{"formula": "chalcopyrite ZnSiP2", "sg": "I-42d", "xc": "DFT-r2SCAN", "percent change of axes for 1 percent of volume (a)": 0.34, "percent change of axes for 1 percent of volume (c)": 0.31}
{"formula": "LaIn2", "sg": "Imma, no. 74", "xc": "DFT-r2SCAN", "percent change of axes for 1 percent of volume (a)": 0.22, "percent change of axes for 1 percent of volume (b)": 0.35, "percent change of axes for 1 percent of volume (c)": 0.43}
{"formula": "AgCu2AsTe4", "sg": "I-42m, no. 121", "xc": "r2SCAN+rVV10", "percent change of axes for 1 percent of volume (a)": 0.30, "percent change of axes for 1 percent of volume (c)": 0.40}
{"formula": "YPtSn", "sg": "P-62m, no. 189", "xc": "DFT-r2SCAN", "percent change of axes for 1 percent of volume (a)": 0.30, "percent change of axes for 1 percent of volume (c)": 0.39}